{"compound": "6H-perovskite Ba3TiIr2O9", "method": "r2SCAN", "g(E_F) [per eV per atom]": 0.26}
{"compound": "KLaSiS4", "space_group": "P21", "method": "r2SCAN+rVV10", "Si a-axis RMS displacement at 298 K [Å]": 0.101, "rms vibrational amplitude of Si in the b direction at 298 K [Å]": 0.105, "u_rms,∥c(Si, 298 K) [Å]": 0.110, "S a-axis RMS displacement at 298 K [Å]": 0.119, "rms vibrational amplitude of S in the b direction at 298 K [Å]": 0.133, "u_rms,∥c(S, 298 K) [Å]": 0.117}
{"compound": "Ag8Al7TaO16", "space_group": "P-3m1, #164", "method": "r2SCAN", "K_0 [GPa]": 142}
{"compound": "UCoGa", "space_group": "P-62m, #189", "system": "(0001) surface, U3Co termination above Co2Ga3 and, on the other side, Co2Ga3 termination above U3Co", "method": "r2SCAN", "mean surface excess energy per unit area [J/m2]": 1.88, "directionally averaged mean tensile surface stress f [N/m]": 2.1}
{"compound": "Nb2FeSi2", "space_group": "Immm, #71", "method": "r2SCAN", "real part of the dielectric function at 633 nm": 4.6, "optical dielectric constant (imaginary part, 633 nm)": 21}
{"compound": "V6Ge2P", "space_group": "P31m", "system": "neutral V-on-Ge antisite, 27-atom cell", "method": "HSE06", "D(E) averaged from about 0.4 eV below to about 0.4 eV above E_F [states/eV per atom]": 0.499}
{"compound": "Sc4TiPd5", "space_group": "P4/mmm, #123", "method": "r2SCAN", "PDOS(E_F) of scandium 3d orbitals per eV per atom of Sc": 0.71, "PDOS(E_F) of titanium 3d orbitals per eV per atom of Ti": 1.82, "PDOS(E_F) of palladium 4d orbitals per eV per atom of Pd": 0.23}
{"compound": "TlReF6", "space_group": "R-3m", "method": "r2SCAN", "magnetic moment at the Re site [μB]": 0.92, "magnetic moment at the F site [μB]": 0.06}